GFN1-xTB (tight binding) predicts that Ga2Al4P3As3 (space group P3m1, trigonal) has a volume of the conventional unit cell (12 atoms) of 263.3 Å³.

DFT-r2SCAN gives Ra2ScO3F (space group I4mm, tetragonal) a volume of the conventional unit cell (14 atoms) of 247.4 Å³.

rev-vdW-DF2 predicts that BaPd2Bi2 (space group P4/mmm) has a volume of the conventional unit cell (Z = 1) of 143.9 Å³ and a volume per atom of 28.78 Å³.

GFN1-xTB (tight binding) gives ordered Sn0.125Ge0.875 (space group Cm, monoclinic) a volume of the conventional unit cell (16 atoms) of 402.9 Å³.

optB86b-vdW predicts that Ga3AlPAs3 (space group Pmm2) has a volume of the conventional unit cell of 180.4 Å³, a number of atoms in the cell of 8 and a volume per atom of 22.55 Å³.

DFT-r2SCAN predicts that K3Nb8O10F4 (space group P4mm, tetragonal) has a volume of the conventional unit cell (Z = 1) of 374.0 Å³.

DFT-r2SCAN gives Si2GeSn (space group Pmm2, orthorhombic) a volume of the conventional unit cell of 96.39 Å³, a number of formula units Z of 1 and a volume per atom of 24.10 Å³.

r2SCAN+rVV10 gives Co7O12 (space group R-3, rhombohedral) a volume of the conventional unit cell (hexagonal axes, Z = 3) of 474.8 Å³.

rVV10 gives Ga2S5 (space group C2/m, monoclinic) a volume of the conventional unit cell (Z = 2) of 307.8 Å³.

r2SCAN+rVV10 gives Ba3Sr3Sb2As4 (space group P-62m) a volume of the conventional unit cell of 424.0 Å³ and a number of formula units Z of 1.

rVV10 gives BeC2 (space group P42/mnm) a volume of the conventional unit cell of 60.53 Å³ and a number of formula units Z of 2.

DFT-r2SCAN predicts that CuGe4 (space group P3121) has a volume of the conventional unit cell (15 atoms) of 269.8 Å³.

DFT (LDA) predicts that Ca4N2HI (space group R-3m, rhombohedral) has a volume of the conventional unit cell (hexagonal axes) of 435.7 Å³, a number of formula units Z of 3 and a volume per atom of 18.15 Å³.

DFT-PBEsol predicts that wurtzite ZnSe (space group P63mc) has a volume of the conventional unit cell of 89.45 Å³ and a number of formula units Z of 2.

MACE-MPA-0 (machine-learned potential) gives Cd2SiO4 (space group Pbam) a volume of the conventional unit cell (Z = 2) of 157.5 Å³.

DFT-PBEsol gives strontium thiogallate (space group Cccm, orthorhombic) a volume of the conventional unit cell (28 atoms) of 649.6 Å³.

DFT-PBEsol gives NbV4Co5 (space group P4/mmm) a volume of the conventional unit cell of 117.0 Å³ and a number of formula units Z of 1.

DFT-r2SCAN gives Pt2Ni3Al5 (space group C2/m) a volume of the conventional unit cell (Z = 2) of 257.9 Å³.

MACE-MPA-0 (machine-learned potential) gives Mo3Pt2Cu3 (space group R32, rhombohedral) a volume of the conventional unit cell (hexagonal axes) of 350.1 Å³ and a number of atoms in the cell of 24.

DFT-PBEsol predicts that AuAg2Zn (space group P4/mmm, tetragonal) has a volume of the conventional unit cell of 64.19 Å³ and a number of formula units Z of 1.

DFT-PBE gives NaLi7O4 (space group Cm, monoclinic) a volume of the conventional unit cell of 227.4 Å³ and a number of formula units Z of 2.

PBE+U gives LiCo(SO4)2 (space group C2/m, monoclinic) a volume of the conventional unit cell of 288.5 Å³ and a number of formula units Z of 2.

r2SCAN+D3(BJ) predicts that alpha-SnO (space group P4/nmm) has a volume of the conventional unit cell (Z = 2) of 68.86 Å³.

PBE+D3 gives In2GaAlO6 (space group R3, rhombohedral) a volume of the conventional unit cell (hexagonal axes) of 335.3 Å³ and a number of formula units Z of 3.